DFT results

Crystal	Symmetry	System	Functional	Remark	Result
Cu1 Pd2 Zr1	Pmmn, #59	-	DFT-r2SCAN	-	shear modulus 58 GPa; Young's modulus (Y) 155 GPa
S4 Se2 W3	P3m1, #156	-	r2SCAN + SOC	The undoped crystal's own electrons and holes change the coefficient by 10 μV/K or more up to 10¹⁹ per cm³ at 900 K, and the second set's often at heavier doping and lower temperature too. Those values hang on the gap, and on giving electrons and holes the same relaxation time. r2SCAN usually makes a gap too narrow. HSE06 gives these bands a gap of 1.06 eV	undoped thermopower S at 600 K with relaxation time inversely proportional to the DOS 201 μV/K; undoped thermopower S at 900 K with relaxation time inversely proportional to the DOS 150 μV/K
Y5In4Ga	P4/mmm	-	DFT-r2SCAN	-	Bader volume averaged over Y sites 18.3 Å^3; Bader volume averaged over In sites 33.9 Å^3; Bader volume averaged over Ga sites 29.5 Å^3
B2 Co1 Mn1	Pmc2_1, #26	-	DFT-r2SCAN	-	stabilisation energy of spiral magnetic order with respect to the lowest-energy collinear order 0.0 meV per magnetic atom; portion of the energy cost of twisting the magnetic order offset by frustrated couplings 10 %; departure from collinearity between the closest mutually rotated neighbouring moments in the spiral 0.00 degrees; spin rotation per unit length along the spiral propagation direction 0 ° per nm
Ga12 Mn1 Y3	P4/mmm, #123	-	DFT-r2SCAN	-	bulk elastic modulus 71 GPa
Sc3 Y1	Cmcm, #63	-	DFT-r2SCAN	-	V_zz(Y) 1.95 ×10²¹ V/m²; η_Q(Y) 0.32
orthorhombic Ru2Si3	-	-	HSE06 + SOC	-	undoped thermopower S at 600 K with relaxation time inversely proportional to the DOS 910 μV/K; undoped thermopower S at 900 K with relaxation time inversely proportional to the DOS 614 μV/K
Ag1 In2 O6 Sb1	R3, #146	-	DFT-r2SCAN	-	largest thickness-shear coupling k² 1.2 %; maximum effective transverse piezoelectric coefficient e_31,f 0.48 C m⁻²; max. energy harvesting FoM 2.4 GPa
V2WRu9	R3m	-	DFT-r2SCAN	-	C_abs/V of a small sphere in water (400–700 nm) 6.4 μm²/μm³; C_abs/V of a small sphere in water (700–1350 nm) 2.5 μm²/μm³
Ca2NiTa2O8	C2/c	-	r2SCAN+U	-	V_zz(Ca) 4.51 ×10²¹ V/m²; η_Q(Ca) 0.75; Ca quadrupolar coupling magnitude 4.45 MHz; highest zero-field quadrupole resonance frequency of the Ca nuclei 0.896 MHz; V_zz(Ni) -3.00 ×10²¹ V/m²; η_Q(Ni) 0.01
Ag1 Al1 O2	R3m, #160	-	r2SCAN shifted to the HSE06 gap	-	refractive index at 589 nm (E ⊥ c) 2.19; refractive index for 589 nm light polarised parallel to the c-axis 2.33
Se6 Sr5 Y1	C2/m, #12	(010) surface, outermost layer 2 Sr, subsurface 2 Se	r2SCAN+rVV10	-	tensile surface stress τ averaged over in-plane directions 0.5 N/m